First-principles data

Calculations on LaNi$_{7}$Pt$_{48}$Zn$_{7}$Al (F$\bar{4}$3m) with r2SCAN (remark: the magnetic order is undecided) yield a net magnetic moment per formula unit of 12.67 μB.
With r2SCAN, we obtain for Ru2Ir9Co (P4/mmm) (remark: doubtful; other calculations of this phase find no net moment) a net magnetic moment of 2.30 μB per formula unit.
With PBEsol, we obtain for CoNi$_{3}$ (I4/mmm) a net moment of 3.58 μB per formula unit.
With r2SCAN, we obtain for MgTi$_{2}$N$_{3}$ (P6$_{3}$/mcm) a magnetic moment of 0.00 μB per formula unit.
Calculations on M'-YTaO$_{4}$ with r2SCAN+rVV10 yield a net moment of 0.00 μB/formula unit.
Calculations on Tl$_{5}$Si$_{2}$ (Pmm2) with r2SCAN yield a total magnetic moment of 0.00 μB/formula unit.
Calculations on Ge$_{3}$Se$_{4}$ (Pm) with r2SCAN+rVV10 yield a net magnetic moment per formula unit of 0.00 μB.
Calculations on Sr$_{2}$TiSiO$_{6}$ (P2$_{1}$/c) with r2SCAN+rVV10 yield a magnetic moment of 0.00 μB per formula unit.
Calculations on ScRhFeCd (I$\bar{4}$m2) with HSE12s (remark: doubtful: it relaxed to a cell whose proportions differ from the given one's by over 8%; another spin order may be lower) yield a magnetic moment of 2.69 μB per formula unit.
With r2SCAN+rVV10, we obtain for Rb2Hg3Se4 (Ibam) a total spin moment per formula unit of 0.00 μB.
Calculations on Cr$_{3}$Pt$_{7}$ (C2/m) with r2SCAN (remark: another spin order may be lower) yield a magnetic moment of 9.02 μB per formula unit.
With r2SCAN, we obtain for TaPt$_{2}$Be (P4/mmm) a magnetic moment per formula unit of 0.00 μB.
With r2SCAN+U, we obtain for Na2Mn3Cl8 (R-3m) a total spin moment per formula unit of 0.00 μB.
Calculations on BiAsO$_{4}$ (I4$_{1}$/a) with r2SCAN+D4 yield a total magnetic moment per formula unit of 0.00 μB.
With r2SCAN, we obtain for AlNb$_{4}$N$_{5}$ (P6$_{3}$/mmc) a total spin moment per formula unit of 0.00 μB.
Calculations on KTaW5S12 (Pm) with r2SCAN+rVV10 yield a total spin moment of 0.00 μB per formula unit.